First-principles data

According to r²SCAN, Rb2MgZnF6 (Fm-3m) has an occupied Rb p-band center of -6.71 eV.
According to r²SCAN, elpasolite Rb2NaAlF6 (Fm-3m) has an occupied Rb p-band center of -6.51 eV.